DFT results

Q: What does r2SCAN meta-GGA give for LaMn₂AsN₂ (P2₁/m)?
A: The arsenic 4s occupation number per atom is 1.6, the As 4s-band center vs. EF (occupied states) is -11.55 eV, the arsenic 4p occupation number per atom is 3.6, the As 4p-band center vs. EF (occupied states) is -3.53 eV, the nitrogen 2p occupation number per atom is 4.0 and the N 2p-band center vs. EF (occupied states) is -4.14 eV.